First-principles data

Task: estimate the HISS result for Pb2SeTe (P4/nmm) (under biaxial strain of +2.4% in the (001) plane, other dimensions fixed).
Answer: min. optical phonon freq. at Γ (imag. as negative) -64.72 1/cm

Q: What does HSE06 give for CdZn4S3Te2 (R3m) (-1.5% isotropic strain within the (11-20) plane)?
A: The min. optical phonon freq. at Γ (imag. as negative) is 27.82 1/cm.